Calculated properties

With DFT (r2SCAN), we obtain for YAl3N4 (space group P3m1) a volume of the unit cell (8 atoms) of 93.92 Å³. Calculations on BaMgSiH (space group P4/nmm, #129) with r2SCAN+rVV10 yield a unit cell volume of 185.3 Å³ and a number of formula units Z of 2. With DFT (PBEsol), we obtain for AuSbP2O7 (space group C2, #5) a unit cell volume of 296.2 Å³ and a number of formula units Z of 2. With PET-OMAD-S (machine-learned potential), we obtain for CuAu-ordered Ga2AsP (space group P-4m2) a volume of the unit cell of 85.48 Å³ and a number of formula units Z of 1. With DFT (LDA), we obtain for Cr (space group Im-3m) (remark: doubtful) a unit cell volume of 21.76 Å³ and a number of atoms in the cell of 2. Calculations on Au4AgSn3 (space group Pmm2, #25) with PET-OMat-S (machine-learned potential) yield a unit cell volume (Z = 1) of 184.9 Å³. With DFT (PBE), we obtain for Fe3NiP4 (space group Cm) a volume of the unit cell of 180.8 Å³, a number of formula units Z of 2 and a volume per atom of 11.30 Å³. Calculations on NbVO4F2 (space group P3221, #154) with r2SCAN+rVV10 yield a unit cell volume of 601.4 Å³ and a number of atoms in the cell of 48. Calculations on CdPtF6 (space group R-3) with DFT (r2SCAN) yield a cell volume (hexagonal axes, 24 atoms) of 331.0 Å³ and a volume per atom of 13.79 Å³. Calculations on MnPt2Ni9 (space group P-3m1) with DFT (PBEsol) yield a cell volume V of 137.1 Å³ and a number of atoms in the cell of 12. Calculations on Al5P3As2 (space group I-4m2, #119) with PET-OMAD-S (machine-learned potential) yield a unit cell volume of 427.8 Å³ and a number of formula units Z of 2. Calculations on LaGa2Al2 (space group I4/mmm, #139) with r2SCAN+rVV10 yield a unit cell volume (10 atoms) of 200.8 Å³. With DFT (PBEsol), we obtain for Mg2HgZnSe3S (space group Cm, #8) a cell volume of 397.6 Å³ and a number of formula units Z of 2. With DFT (r2SCAN), we obtain for CSi5 (space group P3m1, #156) a conventional cell volume (6 atoms) of 100.5 Å³. Calculations on HfSn2S6 (space group R-3, #148) with r2SCAN+rVV10 yield a unit cell volume (hexagonal axes, 27 atoms) of 622.1 Å³. Calculations on GeSi3 (space group R3m, #160) with DFT (PBEsol) yield a cell volume (hexagonal axes) of 247.7 Å³ and a number of atoms in the cell of 12.